DFT results

crystal & space group & theory & remark & result \\
\hline
PdCu2Sn4 & R-3m & SevenNet-0 (machine-learned potential) & - & volume of the unit cell (hexagonal axes, 21 atoms) 444.7 Å³ \\
BaRuPtO6 & P-31c & SevenNet-l3i5 (machine-learned potential) & - & volume of the unit cell 279.1 Å³; number of atoms in the cell 18 \\
Li2Ti2VN5 & Cc & r²SCAN & - & volume of the unit cell 427.2 Å³; number of formula units Z 4; volume per atom 10.68 Å³ \\
AlB2-type CrB2 & P6/mmm & MACE-MPA-0 (machine-learned potential) & - & volume of the unit cell (3 atoms) 22.56 Å³ \\
Th3P4-type Th3As4 & - & r²SCAN & - & volume of the unit cell 705.9 Å³; number of formula units Z 4; volume per atom 25.21 Å³ \\
thallium metavanadate (TlVO3) & R-3 & PBEsol+U & - & volume of the unit cell (hexagonal axes) 675.0 Å³; number of atoms in the cell 30 \\
Al2Tl2SSe3 & P3m1 & LDA & - & volume of the unit cell 174.5 Å³; number of formula units Z 1 \\
Ag2CuSn & Amm2 & SG4 & - & volume of the unit cell (Z = 2) 139.8 Å³ \\
Cd2ZnS3 & Imm2 & LDA & - & volume of the unit cell (Z = 2) 268.0 Å³ \\
NaAu3ZrSe2S2 & Cmm2 & r²SCAN & doubtful: two programs disagree under PBEsol & volume of the unit cell 457.2 Å³; number of formula units Z 2 \\
Ba5RaAs3I3 & Cm & PET-MAD-S 1.6 (machine-learned potential) & - & volume of the unit cell (Z = 2) 1026 Å³ \\
CaIrO3F & Pn-3 & r²SCAN & - & volume of the unit cell 848.2 Å³; number of atoms in the cell 72 \\
klockmannite copper(II) selenide & P63/mmc & PBEsol & - & volume of the unit cell 233.8 Å³; number of formula units Z 6 \\
RuCu8 & C2/m & PBEsol & - & volume of the unit cell (Z = 2) 209.3 Å³ \\
vanadium arsenide (VAs) & P63/mmc & PBEsol & - & volume of the unit cell (4 atoms) 58.42 Å³ \\
BaCo2NbN3 & Cm & r²SCAN & - & volume of the unit cell (56 atoms) 781.8 Å³ \\